Calculated properties

AuSn4 in I41/a was studied in r²SCAN, where its real part of the dielectric function at 633 nm equals -26 and its imaginary dielectric function ε2(633 nm) equals 27. Within r²SCAN, AuFePd2 in P4/mmm, tetragonal is found to have a real part of the dielectric function at 633 nm of -12 and an imaginary dielectric function ε2(633 nm) of 31. As2Ni7Sb2Zn in I4/mmm, tetragonal was studied in r²SCAN, where its real part of the dielectric function at 633 nm equals -8.3 and its imaginary dielectric function ε2(633 nm) equals 18. Au4BiSb3 in Pm-3m was studied in r²SCAN, where its real part of the dielectric function at 633 nm equals -22 and its imaginary dielectric function ε2(633 nm) equals 23. Within r²SCAN, Ba3Pd2Sn3 in Cmcm is found to have a real part of the dielectric function at 633 nm of 1.6 and an imaginary dielectric function ε2(633 nm) of 14. Within r²SCAN, Al2GaZn5 in Immm, orthorhombic is found to have a real part of the dielectric function at 633 nm of -51 and an imaginary dielectric function ε2(633 nm) of 23. Within r²SCAN, Mg5PdPb in P4/mmm is found to have a real part of the dielectric function at 633 nm of -13 and an imaginary dielectric function ε2(633 nm) of 38. Ir5MgZr4 in P4/mmm, tetragonal was studied in r²SCAN, where its real part of the dielectric function at 633 nm equals -1.6 and its imaginary dielectric function ε2(633 nm) equals 14. FeMn4V5 in P4/mmm, tetragonal was studied in r²SCAN, where its real part of the dielectric function at 633 nm equals 6.6 and its imaginary dielectric function ε2(633 nm) equals 19. Within r2SCAN+rVV10, AgGe2Se2Te in Cmc2_1, orthorhombic is found to have a real part of the dielectric function at 633 nm of 8.1 and an imaginary dielectric function ε2(633 nm) of 2.0. Ag6AuPd in P-6m2, hexagonal was studied in r²SCAN, where its real part of the dielectric function at 633 nm equals -12 and its imaginary dielectric function ε2(633 nm) equals 7.7. Within r²SCAN, Ir9Sc2Sr in R-3m, rhombohedral is found to have a real part of the dielectric function at 633 nm of -8.2 and an imaginary dielectric function ε2(633 nm) of 31.